Simulation summary

Crystal, Space group, Theory, Result
CdHgZnTe3, P3m1, Stillinger-Weber (force field), unit cell volume 382.2 Å³; number of formula units Z 2
boron phosphide, P63/mmc, rVV10, cell volume 66.20 Å³; number of formula units Z 2
KCuGaF6, C2, PBEsol, cell volume V (Z = 2) 273.9 Å³
In5N4As, I-4m2, PBEsol, unit cell volume 351.5 Å³; number of atoms in the cell 20; volume per atom 17.58 Å³
KNa2P, Fm-3m, PBEsol, unit cell volume 366.6 Å³; number of atoms in the cell 16
Mg2ScZn, P4mm, MACE-MPA-0 (machine-learned potential), volume of the unit cell 81.92 Å³; number of atoms in the cell 4; volume per atom 20.48 Å³
HfZr2Pt4Ge2Si2, Immm, HSEsol, conventional cell volume (Z = 2) 355.6 Å³
V2Pd6Au, Fmmm, r2SCAN, unit cell volume 540.4 Å³; number of formula units Z 4